Calculated properties

- cubic Al$_4$SbAs$_3$ in P$\bar{4}$3m, no. 215, electrons: r2SCAN with spin–orbit coupling Seebeck coefficient at 300 K and a carrier concentration of 1e+18 cm⁻³ -297 μV/K, Seebeck coefficient at 300 K and a carrier concentration of 1e+19 cm⁻³ -125 μV/K, Seebeck coefficient at 300 K and a carrier concentration of 1e+20 cm⁻³ -36 μV/K
- C2H4N8O2Rb2 in P21/c, electrons: r2SCAN with spin–orbit coupling (remark: The electrons are so heavy that they may hop rather than move in bands, which the calculation assumes) Seebeck coefficient at 300 K and a carrier concentration of 1e+18 cm⁻³ -700 μV/K, Seebeck coefficient at 300 K and a carrier concentration of 1e+19 cm⁻³ -501 μV/K, Seebeck coefficient at 300 K and a carrier concentration of 1e+20 cm⁻³ -304 μV/K, Seebeck coefficient at 300 K and a carrier concentration of 1e+21 cm⁻³ -114 μV/K
- rhombohedral Cd$_2$BaLi$_2$Ge$_2$ in R$\bar{3}$m, no. 166, electrons: r2SCAN with spin–orbit coupling (remark: The undoped crystal's own electrons and holes change the coefficient by 10 μV/K or more up to 10²¹ per cm³ at 300 K, up to 10²¹ at 600 K and up to 10²¹ at 900 K, and the second set's often at heavier doping and lower temperature too. Those values hang on the overlap, and on giving electrons and holes the same relaxation time. r2SCAN can close a real gap. HSE06 gives these bands no gap) Seebeck coefficient at 300 K and a carrier concentration of 1e+18 cm⁻³ -9 μV/K, Seebeck coefficient at 300 K and a carrier concentration of 1e+19 cm⁻³ -9 μV/K, Seebeck coefficient at 300 K and a carrier concentration of 1e+20 cm⁻³ -9 μV/K
- monoclinic Sc$_5$YN$_6$ in C2/m, no. 12, electrons: HSE06 with spin–orbit coupling Seebeck coefficient at 300 K and a carrier concentration of 1e+18 cm⁻³ -453 μV/K, Seebeck coefficient at 300 K and a carrier concentration of 1e+19 cm⁻³ -259 μV/K, Seebeck coefficient at 300 K and a carrier concentration of 1e+20 cm⁻³ -96 μV/K, Seebeck coefficient at 300 K and a carrier concentration of 1e+21 cm⁻³ -23 μV/K
- sodalite-type Al$_6$Sr$_4$O$_{12}$Se, holes: HSE06 with spin–orbit coupling (remark: The holes are so heavy that they may hop rather than move in bands, which the calculation assumes) Seebeck coefficient at 300 K and a carrier concentration of 1e+18 cm⁻³ 784 μV/K, Seebeck coefficient at 300 K and a carrier concentration of 1e+19 cm⁻³ 585 μV/K, Seebeck coefficient at 300 K and a carrier concentration of 1e+20 cm⁻³ 386 μV/K, Seebeck coefficient at 300 K and a carrier concentration of 1e+21 cm⁻³ 180 μV/K
- BaPtS2 in Cmcm, holes: r2SCAN with spin–orbit coupling (remark: The undoped crystal's own electrons and holes change the coefficient by 10 μV/K or more up to 10¹⁹ per cm³ at 300 K, up to 10²⁰ at 600 K and up to 10²⁰ at 900 K, and the second set's often at heavier doping and lower temperature too. Those values, of which some even have their sign reversed, hang on the gap, and on giving electrons and holes the same relaxation time. r2SCAN usually makes a gap too narrow. HSE06 gives these bands a gap of 0.92 eV) Seebeck coefficient at 300 K and a carrier concentration of 1e+18 cm⁻³ 252 μV/K, Seebeck coefficient at 300 K and a carrier concentration of 1e+19 cm⁻³ 428 μV/K, Seebeck coefficient at 300 K and a carrier concentration of 1e+20 cm⁻³ 244 μV/K, Seebeck coefficient at 300 K and a carrier concentration of 1e+21 cm⁻³ 69 μV/K
- orthorhombic PtAgAsS$_2$ in Cmc2$_1$, no. 36, holes: r2SCAN with spin–orbit coupling (remark: The undoped crystal's own electrons and holes change the coefficient by 10 μV/K or more up to 10¹⁸ per cm³ at 300 K, up to 10¹⁹ at 600 K and up to 10²⁰ at 900 K, and the second set's often at heavier doping and lower temperature too. Those values, of which some even have their sign reversed, hang on the gap, and on giving electrons and holes the same relaxation time. r2SCAN usually makes a gap too narrow. HSE06 gives these bands a gap of 0.69 eV) Seebeck coefficient at 300 K and a carrier concentration of 1e+18 cm⁻³ 354 μV/K, Seebeck coefficient at 300 K and a carrier concentration of 1e+19 cm⁻³ 243 μV/K, Seebeck coefficient at 300 K and a carrier concentration of 1e+20 cm⁻³ 86 μV/K, Seebeck coefficient at 300 K and a carrier concentration of 1e+21 cm⁻³ 41 μV/K
- tetragonal TaGaSr$_2$O$_6$ in I4/m, no. 87, holes: r2SCAN with spin–orbit coupling Seebeck coefficient at 300 K and a carrier concentration of 1e+18 cm⁻³ 724 μV/K, Seebeck coefficient at 300 K and a carrier concentration of 1e+19 cm⁻³ 525 μV/K, Seebeck coefficient at 300 K and a carrier concentration of 1e+20 cm⁻³ 328 μV/K, Seebeck coefficient at 300 K and a carrier concentration of 1e+21 cm⁻³ 142 μV/K
- monoclinic TaYO$_4$ in P2$_1$/c, no. 14, holes: r2SCAN with spin–orbit coupling Seebeck coefficient at 300 K and a carrier concentration of 1e+18 cm⁻³ 722 μV/K, Seebeck coefficient at 300 K and a carrier concentration of 1e+19 cm⁻³ 524 μV/K, Seebeck coefficient at 300 K and a carrier concentration of 1e+20 cm⁻³ 330 μV/K, Seebeck coefficient at 300 K and a carrier concentration of 1e+21 cm⁻³ 162 μV/K
- ScTaS4 in P2/m, holes: HSE06 with spin–orbit coupling Seebeck coefficient at 300 K and a carrier concentration of 1e+18 cm⁻³ 547 μV/K, Seebeck coefficient at 300 K and a carrier concentration of 1e+19 cm⁻³ 352 μV/K, Seebeck coefficient at 300 K and a carrier concentration of 1e+20 cm⁻³ 172 μV/K, Seebeck coefficient at 300 K and a carrier concentration of 1e+21 cm⁻³ 44 μV/K
- BaYAgSe3 in Cmcm, electrons: r2SCAN with spin–orbit coupling Seebeck coefficient at 300 K and a carrier concentration of 1e+18 cm⁻³ -457 μV/K, Seebeck coefficient at 300 K and a carrier concentration of 1e+19 cm⁻³ -263 μV/K, Seebeck coefficient at 300 K and a carrier concentration of 1e+20 cm⁻³ -100 μV/K, Seebeck coefficient at 300 K and a carrier concentration of 1e+21 cm⁻³ -27 μV/K
- tetragonal SnGeSi$_2$ in I$\bar{4}$2d, no. 122, electrons: HSE06 with spin–orbit coupling Seebeck coefficient at 300 K and a carrier concentration of 1e+18 cm⁻³ -442 μV/K, Seebeck coefficient at 300 K and a carrier concentration of 1e+19 cm⁻³ -255 μV/K, Seebeck coefficient at 300 K and a carrier concentration of 1e+20 cm⁻³ -120 μV/K, Seebeck coefficient at 300 K and a carrier concentration of 1e+21 cm⁻³ -50 μV/K
- Ru3Al2Si3 in P-1, electrons: HSE06 with spin–orbit coupling Seebeck coefficient at 300 K and a carrier concentration of 1e+18 cm⁻³ -535 μV/K, Seebeck coefficient at 300 K and a carrier concentration of 1e+19 cm⁻³ -340 μV/K, Seebeck coefficient at 300 K and a carrier concentration of 1e+20 cm⁻³ -173 μV/K, Seebeck coefficient at 300 K and a carrier concentration of 1e+21 cm⁻³ -94 μV/K
- orthorhombic Sr$_2$C$_3$ in Fdd2, no. 43, holes: r2SCAN with spin–orbit coupling (remark: The undoped crystal's own electrons and holes change the coefficient by 10 μV/K or more up to 10¹⁸ per cm³ at 900 K, and the second set's often at heavier doping and lower temperature too. Those values hang on the gap, and on giving electrons and holes the same relaxation time. r2SCAN usually makes a gap too narrow. HSE06 gives these bands a gap of 1.70 eV) Seebeck coefficient at 300 K and a carrier concentration of 1e+18 cm⁻³ 567 μV/K, Seebeck coefficient at 300 K and a carrier concentration of 1e+19 cm⁻³ 371 μV/K, Seebeck coefficient at 300 K and a carrier concentration of 1e+20 cm⁻³ 189 μV/K, Seebeck coefficient at 300 K and a carrier concentration of 1e+21 cm⁻³ 62 μV/K
- orthorhombic MgSrO$_2$ in Pnma, no. 62, holes: HSE06 with spin–orbit coupling Seebeck coefficient at 300 K and a carrier concentration of 1e+18 cm⁻³ 724 μV/K, Seebeck coefficient at 300 K and a carrier concentration of 1e+19 cm⁻³ 526 μV/K, Seebeck coefficient at 300 K and a carrier concentration of 1e+20 cm⁻³ 329 μV/K, Seebeck coefficient at 300 K and a carrier concentration of 1e+21 cm⁻³ 140 μV/K
- Li2MgSi in P-43m, holes: HSE06 with spin–orbit coupling Seebeck coefficient at 300 K and a carrier concentration of 1e+18 cm⁻³ 574 μV/K, Seebeck coefficient at 300 K and a carrier concentration of 1e+19 cm⁻³ 376 μV/K, Seebeck coefficient at 300 K and a carrier concentration of 1e+20 cm⁻³ 187 μV/K, Seebeck coefficient at 300 K and a carrier concentration of 1e+21 cm⁻³ 46 μV/K
- cubic Cd$_4$Te$_3$Se in P$\bar{4}$3m, no. 215, electrons: r2SCAN with spin–orbit coupling Seebeck coefficient at 300 K and a carrier concentration of 1e+18 cm⁻³ -194 μV/K, Seebeck coefficient at 300 K and a carrier concentration of 1e+19 cm⁻³ -64 μV/K
- hexagonal ZrK$_2$Si$_3$O$_9$ in P6$_3$/m, no. 176, electrons: HSE06 with spin–orbit coupling Seebeck coefficient at 300 K and a carrier concentration of 1e+18 cm⁻³ -413 μV/K, Seebeck coefficient at 300 K and a carrier concentration of 1e+19 cm⁻³ -225 μV/K, Seebeck coefficient at 300 K and a carrier concentration of 1e+20 cm⁻³ -73 μV/K
- rhombohedral RhAuS$_2$ in R$\bar{3}$m, no. 166, holes: HSE06 with spin–orbit coupling Seebeck coefficient at 300 K and a carrier concentration of 1e+18 cm⁻³ 606 μV/K, Seebeck coefficient at 300 K and a carrier concentration of 1e+19 cm⁻³ 409 μV/K, Seebeck coefficient at 300 K and a carrier concentration of 1e+20 cm⁻³ 218 μV/K, Seebeck coefficient at 300 K and a carrier concentration of 1e+21 cm⁻³ 62 μV/K
- monoclinic TaRhCa$_2$O$_6$ in P2$_1$/c, no. 14, electrons: HSE06 with spin–orbit coupling Seebeck coefficient at 300 K and a carrier concentration of 1e+18 cm⁻³ -578 μV/K, Seebeck coefficient at 300 K and a carrier concentration of 1e+19 cm⁻³ -387 μV/K, Seebeck coefficient at 300 K and a carrier concentration of 1e+20 cm⁻³ -224 μV/K, Seebeck coefficient at 300 K and a carrier concentration of 1e+21 cm⁻³ -74 μV/K
- rhombohedral NiO$_2$ in R$\bar{3}$m, no. 166, electrons: r2SCAN+U with spin–orbit coupling Seebeck coefficient at 300 K and a carrier concentration of 1e+18 cm⁻³ -640 μV/K, Seebeck coefficient at 300 K and a carrier concentration of 1e+19 cm⁻³ -442 μV/K, Seebeck coefficient at 300 K and a carrier concentration of 1e+20 cm⁻³ -249 μV/K, Seebeck coefficient at 300 K and a carrier concentration of 1e+21 cm⁻³ -92 μV/K
- WO2(TeO3) in Cc, electrons: HSE06 with spin–orbit coupling Seebeck coefficient at 300 K and a carrier concentration of 1e+18 cm⁻³ -674 μV/K, Seebeck coefficient at 300 K and a carrier concentration of 1e+19 cm⁻³ -477 μV/K, Seebeck coefficient at 300 K and a carrier concentration of 1e+20 cm⁻³ -293 μV/K, Seebeck coefficient at 300 K and a carrier concentration of 1e+21 cm⁻³ -140 μV/K
- hexagonal In$_2$Zn$_4$O$_7$ in P6$_3$/mmc, no. 194, electrons: r2SCAN with spin–orbit coupling Seebeck coefficient at 300 K and a carrier concentration of 1e+18 cm⁻³ -317 μV/K, Seebeck coefficient at 300 K and a carrier concentration of 1e+19 cm⁻³ -118 μV/K
- triclinic C$_{10}$H$_{14}$B$_2$CdCl$_4$N$_2$O$_4$ in P$\bar{1}$, no. 2, electrons: HSE06 with spin–orbit coupling Seebeck coefficient at 300 K and a carrier concentration of 1e+18 cm⁻³ -629 μV/K, Seebeck coefficient at 300 K and a carrier concentration of 1e+19 cm⁻³ -431 μV/K, Seebeck coefficient at 300 K and a carrier concentration of 1e+20 cm⁻³ -234 μV/K, Seebeck coefficient at 300 K and a carrier concentration of 1e+21 cm⁻³ -64 μV/K
- monoclinic Ga$_4$BaO$_7$ in C2/c, no. 15, holes: HSE06 with spin–orbit coupling Seebeck coefficient at 300 K and a carrier concentration of 1e+18 cm⁻³ 687 μV/K, Seebeck coefficient at 300 K and a carrier concentration of 1e+19 cm⁻³ 488 μV/K, Seebeck coefficient at 300 K and a carrier concentration of 1e+20 cm⁻³ 288 μV/K, Seebeck coefficient at 300 K and a carrier concentration of 1e+21 cm⁻³ 73 μV/K
- Ca5ZnO6 in C2/m, electrons: r2SCAN with spin–orbit coupling Seebeck coefficient at 300 K and a carrier concentration of 1e+18 cm⁻³ -384 μV/K, Seebeck coefficient at 300 K and a carrier concentration of 1e+19 cm⁻³ -196 μV/K, Seebeck coefficient at 300 K and a carrier concentration of 1e+20 cm⁻³ -60 μV/K
- SbO(AsO4) in C2/c, electrons: r2SCAN with spin–orbit coupling Seebeck coefficient at 300 K and a carrier concentration of 1e+18 cm⁻³ -388 μV/K, Seebeck coefficient at 300 K and a carrier concentration of 1e+19 cm⁻³ -198 μV/K, Seebeck coefficient at 300 K and a carrier concentration of 1e+20 cm⁻³ -62 μV/K
- Sm(OH)2Cl in Pnma, electrons: HSE06 Seebeck coefficient at 300 K and a carrier concentration of 1e+18 cm⁻³ -481 μV/K, Seebeck coefficient at 300 K and a carrier concentration of 1e+19 cm⁻³ -286 μV/K, Seebeck coefficient at 300 K and a carrier concentration of 1e+20 cm⁻³ -120 μV/K, Seebeck coefficient at 300 K and a carrier concentration of 1e+21 cm⁻³ -34 μV/K
- orthorhombic CuY$_2$KS$_4$ in Cmcm, no. 63, electrons: r2SCAN with spin–orbit coupling Seebeck coefficient at 300 K and a carrier concentration of 1e+18 cm⁻³ -490 μV/K, Seebeck coefficient at 300 K and a carrier concentration of 1e+19 cm⁻³ -295 μV/K, Seebeck coefficient at 300 K and a carrier concentration of 1e+20 cm⁻³ -123 μV/K, Seebeck coefficient at 300 K and a carrier concentration of 1e+21 cm⁻³ -25 μV/K
- α-Y2Si2O7 in P-1, electrons: HSE06 with spin–orbit coupling Seebeck coefficient at 300 K and a carrier concentration of 1e+18 cm⁻³ -420 μV/K, Seebeck coefficient at 300 K and a carrier concentration of 1e+19 cm⁻³ -230 μV/K, Seebeck coefficient at 300 K and a carrier concentration of 1e+20 cm⁻³ -82 μV/K
- BaZnV2O7 in P21/c, holes: r2SCAN with spin–orbit coupling (remark: The holes are so heavy that they may hop rather than move in bands, which the calculation assumes) Seebeck coefficient at 300 K and a carrier concentration of 1e+18 cm⁻³ 698 μV/K, Seebeck coefficient at 300 K and a carrier concentration of 1e+19 cm⁻³ 500 μV/K, Seebeck coefficient at 300 K and a carrier concentration of 1e+20 cm⁻³ 302 μV/K, Seebeck coefficient at 300 K and a carrier concentration of 1e+21 cm⁻³ 104 μV/K
- tetragonal CdAg$_2$O$_4$ in I4$_1$/amd, no. 141, holes: HSE06 with spin–orbit coupling Seebeck coefficient at 300 K and a carrier concentration of 1e+18 cm⁻³ 755 μV/K, Seebeck coefficient at 300 K and a carrier concentration of 1e+19 cm⁻³ 556 μV/K, Seebeck coefficient at 300 K and a carrier concentration of 1e+20 cm⁻³ 359 μV/K, Seebeck coefficient at 300 K and a carrier concentration of 1e+21 cm⁻³ 166 μV/K